Simulation summary

Compound & Space group & Functional & Remark & Result \\
\hline
Mg3HgCl8 & R-3m & r2SCAN+rVV10 & - & in-plane (ab) electron effective mass 0.43 m₀; conduction-band effective mass along c 0.76 m₀ \\
PbFeGe & P4/mbm, #127 & PBEsol+DMFT & - & computed band gap 0.00 eV \\
Ag$_2$Mg$_4$Sr & P4$_2$/mnm, #136 & r2SCAN & - & modulus of rigidity (G) 20.2 GPa; Young modulus 52.5 GPa; Poisson's coefficient ν 0.30; crystal density 3.99 g/cm^3; bulk modulus B 43.3 GPa; universal elastic anisotropy (A$_U$) 1.3 \\
CaBi$_2$/3C-SiC(001) stack & - & r2SCAN with HSE06 band edges & this method failed its lab check & electron injection barrier -0.17 eV; hole injection barrier 2.39 eV \\